chalcopyrite ZnGeSb2 [I-42d], Sn substituting for Sb, 1 in 16; DFT-HSE06; substitution energy: 0.82 eV
W [Im-3m], La substituting for W, 1 in 32; BEEF-vdW; substitution energy: 4.24 eV
intermetallic Pt2Al3 [P-3m1], Na dopant on a Pt site (NaPt), 1 in 18; rev-vdW-DF2 (remark: doubtful: it includes the strain energy of another functional's geometry); substitution energy: 4.14 eV
germanium disulfide [P4_2/nmc], W dopant on a Ge site (WGe), 1 in 8; optB88-vdW (remark: doubtful: it includes the strain energy of another functional's geometry); substitution energy: 0.27 eV
CuHg2BS4 [I-4], Al dopant on a Hg site (AlHg) (site 1 of 2), 1 in 8; PET-MAD-S 1.6+D3(BJ) (machine-learned potential); substitution energy: -1.81 eV
zirconium nickel sulfide (ZrNi3S3) [R-3], Al dopant on a Ni site (AlNi), 1 in 12; vdW-DF (remark: doubtful: it includes the strain energy of another functional's geometry); substitution energy: -0.40 eV
ThSi2-type YSi2 [I41/amd], Pb substituting for Y, 1 in 10; DFT-HSE06; substitution energy: 3.91 eV
D024 TiPd3, Ru dopant on a Ti site (RuTi) (site 1 of 2), 1 in 12; DFT-r2SCAN; substitution energy: 3.37 eV
LiNb3O8 [Cm], Na substituting for Li, 1 in 4; DFT-PBEsol; substitution energy: 0.56 eV
hafnium zirconium tin selenide (HfZrSnSe6), Pt dopant on a Zr site (PtZr) in a sheet, 1 in 4; DFT-PBEsol; substitution energy: 2.82 eV
MgB4 [Pnma], Cu substituting for B (6-fold site), 1 in 32; TM; substitution energy: 2.95 eV
NiSiP2 [P3m1], Ge dopant on a Si site (GeSi), 1 in 9; DFT-HSE06 (remark: doubtful: this method may have relaxed the cell to another structure than the given one); substitution energy: 0.32 eV
titanium cobalt silicide (TiCoSi) [P-62m], Ag dopant on a Ti site (AgTi), 1 in 9; r²SCAN+SOC (remark: doubtful: it includes the strain energy of another functional's geometry); substitution energy: 2.87 eV
tantalum tungsten oxide (Ta3WO6) [R3], Mo dopant on a Ta site (MoTa) (site 3 of 3), 1 in 12; DFT-HSE06 (remark: doubtful: the cells may differ in a second way, such as a distortion that only some of them made, so their differences needn't come from the stated change); substitution energy: -1.11 eV
LaIr2GeP [Cmme], Si dopant on a Ge site (SiGe), 1 in 6; N12 (remark: doubtful: it includes the strain energy of another functional's geometry); substitution energy: -0.60 eV
Nb3WSi2C6 [P3m1], Al dopant on a Si site (AlSi) (site 1 of 2), 1 in 6; DFT-PBEsol; substitution energy: -0.19 eV